Calculated properties

Q: What does r2SCAN+U give for trigonal KMn4NCl6 (space group P3, no. 143)?
A: The site magnetic moment (max.) is 3.93 μB, the μ_0M_s is 0.00 T and the magnetic energy difference ΔE = E_other − EFM (lowest-energy other order) is -112 meV per magnetic atom.

Q: What does revPBE give for famatinite (Cu3SbS4) ([110], [001] shear strain component = +2.25%)?
A: The density of states within about 0.2 eV of the Fermi energy is 0.306 states/eV per atom, the ΔE vs. the undeformed cell is 1.141 meV/atom and the stress in shear is 0.788 GPa.

Task: estimate the r2SCAN+rVV10 result for orthorhombic K8Li5Be7AlF30 (space group Pmm2, no. 25).
Answer: minimum optical phonon frequency at q = 0 66 cm⁻¹ and top of the phonon spectrum at Γ with the LO–TO correction applied 953 cm⁻¹

Q: What does DFT-HSE06 give for orthorhombic IrPSe (space group Pmn2_1, no. 31)?
A: The calculated lowest direct bandgap is 2.18 eV.

Task: estimate the r2SCAN+U fit to orders, Monte Carlo result for cubic rubidium platinum chromium fluoride (RbPtCrF6) (space group F-43m, no. 216).
Answer: Curie point from a fit to magnetic orderings 213 K

Task: estimate the DFT-r2SCAN result for LuNi2 Laves phase (space group Fd-3m, no. 227).
Answer: electrical resistivity at 300 K 21.9 μΩ·cm

Q: What does DFT-PBEsol give for rhombohedral AlBN2 (space group R3m, no. 160)?
A: The calculated E_gap is 3.01 eV.

Q: What does a learned potential, quasi-harmonic to first order, on a structure that the potential relaxed and DFT didn't give for hexagonal intermetallic Nb5Ga4 (space group P6_3/mcm, no. 193)?
A: The coefficient of linear thermal expansion parallel to c at room temperature (machine learning force field) is 7.5 ppm/K.